First-principles data

Calculations on MnMgC2O6 [R-3] with r²SCAN (remark: other calculations of this phase find no net moment) yield a net moment of 5.0 μB/formula unit.
Calculations on Ba2O6SrTc [P2_1/c] with r²SCAN yield a magnetic moment of 1.0 μB/formula unit.